{"formula": "TiSn2PtS8", "sg": "Cm", "xc": "r2SCAN+rVV10", "E_f [eV per atom]": -0.79}
{"formula": "L21 MgNi2Sb", "xc": "HSE", "E_f [eV per atom]": -0.35}
{"formula": "YRuP", "sg": "P-62m, hexagonal", "xc": "r²SCAN", "E_f [eV per atom]": -1.18}
{"formula": "YMg30MnO32", "sg": "P4/mmm, tetragonal", "xc": "r2SCAN+U", "E_f [eV per atom]": -2.96}
{"formula": "BaTiP2", "sg": "P4/nmm, tetragonal", "xc": "r²SCAN", "E_f [eV per atom]": -1.26}
{"formula": "KCmO2", "sg": "R-3m, rhombohedral", "xc": "r²SCAN", "E_f [eV per atom]": -2.77}
{"formula": "BaCa3Au", "sg": "Pm-3m, cubic", "xc": "r²SCAN", "E_f [eV per atom]": -0.38}
{"formula": "K2SbB3O8", "sg": "P2_1/c, monoclinic", "xc": "r²SCAN", "E_f [eV per atom]": -2.32}
{"formula": "La4RhAgAu2", "sg": "R-3m, rhombohedral", "xc": "r²SCAN", "E_f [eV per atom]": -0.67}
{"formula": "TiMo2Ni", "sg": "R-3m, rhombohedral", "xc": "r²SCAN", "E_f [eV per atom]": 0.28}
{"formula": "Rb3YCl6", "sg": "R-3, rhombohedral", "xc": "HSE", "E_f [eV per atom]": -2.31}
{"formula": "PbSiSe3", "sg": "C2/m, monoclinic", "xc": "r2SCAN+rVV10", "E_f [eV per atom]": -0.55}